First-principles data

With MACE-MPA-0 (machine-learned potential), we obtain for tetragonal LiHg₂GaTe₄ in No. 121 a volume of the unit cell of 545.1 Å³ and a number of formula units Z of 2. Calculations on orthorhombic ZnInTe in No. 62 with r²SCAN+rVV10 yield a volume of the unit cell (Z = 4) of 320.4 Å³. Calculations on chalcopyrite CdSnAs₂ with HSE06 hybrid DFT yield a volume of the unit cell of 452.2 Å³, a number of formula units Z of 4 and a volume per atom of 28.26 Å³. Calculations on hexagonal TiNbAlC in No. 186 with DFT (PBEsol) yield a volume of the unit cell (Z = 2) of 111.3 Å³. Calculations on orthorhombic RbPd₃As₂ in No. 63 with r²SCAN+rVV10 yield a volume of the unit cell of 517.7 Å³ and a number of atoms in the cell of 24. With DFT (PBEsol), we obtain for orthorhombic GeSb₂Se₂Te₂ in No. 44 a volume of the unit cell of 401.1 Å³ and a number of formula units Z of 2. Calculations on orthorhombic Ta₃MoS₈ in No. 28 with r²SCAN+rVV10 yield a volume of the unit cell of 1403 Å³ and a number of atoms in the cell of 72. With r2SCAN meta-GGA, we obtain for monoclinic LaTaN₃ in No. 8 a volume of the unit cell (Z = 8) of 558.0 Å³. With r2SCAN meta-GGA, we obtain for Cs2CaMn2Te4 in C2/m a volume of the unit cell of 671.9 Å³ and a number of atoms in the cell of 18. With EAM (force field), we obtain for TiNiCo2 in P4/mmm a volume of the unit cell of 49.98 Å³, a number of formula units Z of 1 and a volume per atom of 12.50 Å³. With r2SCAN meta-GGA, we obtain for cubic CaSn₃ in No. 221 a volume of the unit cell of 106.4 Å³ and a number of formula units Z of 1. With SevenNet-l3i5 (machine-learned potential), we obtain for Pb2SnS2Se in P-3m1 a volume of the unit cell of 163.9 Å³ and a number of formula units Z of 1.